When stannite SnMnCu₂S₄ [#121] is calculated with DFT-r2SCAN, the vibrational entropy (50 K) is 32.8 J/(mol K), the vibrational entropy (100 K) is 91.2 J/(mol K), the vibrational entropy (200 K) is 188.8 J/(mol K), the vibrational entropy (298 K) is 258.4 J/(mol K), the vibrational entropy (600 K) is 391.2 J/(mol K) and the vibrational entropy (1000 K) is 492.0 J/(mol K).

We ran DFT-r2SCAN on Ag2AuZn4 [Cmmm] and found that its energy above hull is 60 meV/atom, its cohesive energy is 2.21 eV/atom, its states at Fermi level is 0.25 per eV per atom, its unenhanced Sommerfeld coefficient is 4.13 mJ/(mol K²), its density is 9.63 g/cm³ and its formation energy with spin-orbit coupling is -0.067 eV/atom.

We ran DFT-r2SCAN on Al₃PtSc₃Si₂ [#189] and found that its energy above hull is 0.0 meV/atom, its cohesive energy is 5.14 eV/atom, its states at Fermi level is 0.41 per eV per atom, its unenhanced Sommerfeld coefficient is 8.64 mJ/(mol K²), its density is 5.04 g/cm³ and its formation energy with spin-orbit coupling is -0.928 eV/atom.

When Ga₃NiLa [#107] (+1.5% [001] uniaxial strain) is calculated with PBEsol+DMFT, the electronic heat capacity coefficient γ is 5.840 mJ/(mol K²).

We ran DFT-r2SCAN on Mg₁₃Li₃ [#38] and found that its energy above hull is 8 meV/atom, its cohesive energy is 1.71 eV/atom, its states at Fermi level is 0.34 per eV per atom, its unenhanced Sommerfeld coefficient is 12.8 mJ/(mol K²) and its density is 1.59 g/cm³.

We ran DFT-r2SCAN on GaNi₂La [#59] and found that its energy above hull is 10 meV/atom, its cohesive energy is 4.52 eV/atom, its states at Fermi level is 0.53 per eV per atom, its unenhanced Sommerfeld coefficient is 5.04 mJ/(mol K²) and its density is 7.44 g/cm³.

When MoUC₂ [#62] is calculated with PBEsol, quasi-harmonic to first order, at constant pressure, with the electrons' part, if any, the heat capacity at constant pressure at 300 K by PBEsol is 79.6 J/(mol K).

When Cu₂AgBaF₈ [#82] is calculated with DFT-r2SCAN, the energy above hull is 95 meV/atom, the cohesive energy is 3.87 eV/atom, the states at Fermi level is 0.23 per eV per atom, the unenhanced Sommerfeld coefficient is 6.6 mJ/(mol K²) and the density is 5.41 g/cm³.

When V₄Ti₂O₉ [#165] is calculated with r2SCAN+U, the isochoric heat capacity (50 K) is 16 J/(mol K), the isochoric heat capacity (100 K) is 81 J/(mol K), the isochoric heat capacity (200 K) is 212 J/(mol K), the isochoric heat capacity (298 K) is 280 J/(mol K), the isochoric heat capacity (600 K) is 346 J/(mol K) and the isochoric heat capacity (1000 K) is 363 J/(mol K).

We ran PBEsol+DMFT on CoTiGe [#189] ((0001) plane strained biaxially by +1.2%) and found that its electronic heat capacity coefficient γ is 8.601 mJ/(mol K²).

We ran r2SCAN, quasi-harmonic to first order, at constant pressure, with the electrons' part, if any on RhSr₂C₂ [#164] and found that its heat capacity at constant pressure at 300 K by r2SCAN is 106.5 J/(mol K).

Measurements on NdOs4As12 (Im-3) find a Sommerfeld coefficient of 124.9 mJ/(mol K²) (single crystal, specific heat). When NdOs4As12 [Im-3] is calculated with DFT-r2SCAN (remark: 4f levels left out), the energy above hull is 4 meV/atom, the states at Fermi level is 0.51 per eV per atom, the unenhanced Sommerfeld coefficient is 20.6 mJ/(mol K²), the density is 9.53 g/cm³ and the formation energy with spin-orbit coupling is -0.405 eV/atom.